| Formula | Symmetry | Case | Method | Remark | Result |
|---|---|---|---|---|---|
| α-germanium(II) telluride | - | vanadium substitutional on germanium, in the growth that favours it most | r2SCAN+rVV10 with HSE06 band edges | - | formation energy with Fermi level at valence band top (charge +2) 1.70 eV; formation energy with Fermi level at valence band top (charge +1) 1.04 eV; formation energy with Fermi level at valence band top (charge 0) 0.77 eV; formation energy with Fermi level at valence band top (charge -3) 3.69 eV |
| SrCaTeSe | R3m, No. 160 | fluorine substitutional on tellurium (FTe), in the growth that favours it most | r2SCAN+rVV10 with HSE06 band edges | - | formation energy with Fermi level at valence band top (charge +1) -1.19 eV; formation energy with Fermi level at valence band top (charge 0) 0.98 eV; formation energy with Fermi level at valence band top (charge -1) 3.88 eV |
| GaAlN2 | P3m1, No. 156 | nitrogen-on-gallium antisite defect (NGa), in the growth that favours it most | r2SCAN with HSE06 band edges | - | formation energy with Fermi level at valence band top (charge +2) 5.96 eV; formation energy with Fermi level at valence band top (charge +1) 6.68 eV; formation energy with Fermi level at valence band top (charge 0) 8.78 eV; formation energy with Fermi level at valence band top (charge -1) 11.55 eV; formation energy with Fermi level at valence band top (charge -2) 15.57 eV |
| Lu2Ti4O11 | C2/c, No. 15 | lutetium monovacancy (VLu), in the growth that favours it most | r2SCAN with HSE06 band edges | further charges may be stable | formation energy with Fermi level at valence band top (charge +3) 2.24 eV; formation energy with Fermi level at valence band top (charge +2) 2.81 eV; formation energy with Fermi level at valence band top (charge +1) 4.37 eV; formation energy with Fermi level at valence band top (charge 0) 6.01 eV; formation energy with Fermi level at valence band top (charge -1) 8.07 eV; formation energy with Fermi level at valence band top (charge -3) 10.71 eV |
| lead diselenide | Pa-3, No. 205 | nitrogen substitutional on selenium (NSe), in the growth that favours it most | r2SCAN+rVV10 with HSE06 band edges | - | formation energy with Fermi level at valence band top (charge 0) 2.89 eV; formation energy with Fermi level at valence band top (charge -1) 2.90 eV; formation energy with Fermi level at valence band top (charge -2) 2.92 eV; formation energy with Fermi level at valence band top (charge -3) 2.98 eV |
| Sr4Se3S | P4/mmm, No. 123 | native selenium interstitial (Se_{i}), in the growth that favours it most | r2SCAN+rVV10 with HSE06 band edges | - | formation energy with Fermi level at valence band top (charge +2) 1.21 eV; formation energy with Fermi level at valence band top (charge -1) 4.72 eV |
| BiCdS2Br | C2/m | S vacancy, site 4i at 0.36 0 0.95, in the growth that favours it most | r2SCAN with HSE06 band edges | further charges may be stable | formation energy with Fermi level at valence band top (charge +2) -1.78 eV; formation energy with Fermi level at valence band top (charge +1) -0.06 eV; formation energy with Fermi level at valence band top (charge 0) 1.48 eV |
| K3VO3S | P21/m, No. 11 | oxygen monovacancy (v_{O}), site 4f at 0.05 0.52 0.24, in the growth that favours it most | r2SCAN with HSE06 band edges | - | formation energy with Fermi level at valence band top (charge +2) -0.72 eV; formation energy with Fermi level at valence band top (charge +1) -1.17 eV; formation energy with Fermi level at valence band top (charge 0) 1.14 eV |
| RbCu2VS4 | Ama2 | Rb on Cu's site, site 4a at 0 0 0.26, in the growth that favours it most | r2SCAN with HSE06 band edges | - | formation energy with Fermi level at valence band top (charge 0) 1.43 eV |
| Tl3SbS3 | R3m | S vacancy, in the growth that favours it most | r2SCAN+rVV10 with HSE06 band edges | further charges may be stable | formation energy with Fermi level at valence band top (charge +2) -0.65 eV; formation energy with Fermi level at valence band top (charge +1) 0.08 eV; formation energy with Fermi level at valence band top (charge 0) 1.09 eV |
| BaAl2O(BO3)2 | R32, No. 155 | nickel substitutional on aluminum (NiAl), in the growth that favours it most | r2SCAN with HSE06 band edges | - | formation energy with Fermi level at valence band top (charge -1) 4.67 eV; formation energy with Fermi level at valence band top (charge -2) 10.97 eV; formation energy with Fermi level at valence band top (charge -3) 18.05 eV |
| rhombohedral aluminium trifluoride | - | lithium in an interstitial position (Li_{i}), in the growth that favours it most | r2SCAN with HSE06 band edges | further charges may be stable | formation energy with Fermi level at valence band top (charge +1) -6.39 eV |
| Ag2CdGeTe3Se | Cm, No. 8 | antimony substitutional on germanium (SbGe), in the growth that favours it most | r2SCAN+rVV10 with HSE06 band edges | - | formation energy with Fermi level at valence band top (charge +1) 0.72 eV; formation energy with Fermi level at valence band top (charge 0) 1.10 eV; formation energy with Fermi level at valence band top (charge -1) 1.74 eV |
| chalcopyrite CuAlSe2 | I-42d | interstitial Se, in the growth that favours it most | r2SCAN with HSE06 band edges | - | formation energy with Fermi level at valence band top (charge +2) 2.29 eV; formation energy with Fermi level at valence band top (charge +1) 2.61 eV; formation energy with Fermi level at valence band top (charge 0) 2.36 eV; formation energy with Fermi level at valence band top (charge -1) 4.50 eV; formation energy with Fermi level at valence band top (charge -2) 6.44 eV |
| CaCo2O4 | Pnma | interstitial O, in the growth that favours it most | r2SCAN with HSE06 band edges | further charges may be stable | formation energy with Fermi level at valence band top (charge 0) 3.70 eV |
| stibnite-type BiSbSe3 | - | native selenium interstitial (Se_{i}), in the growth that favours it most | r2SCAN+rVV10 with HSE06 band edges | further charges may be stable | formation energy with Fermi level at valence band top (charge -2) 3.40 eV |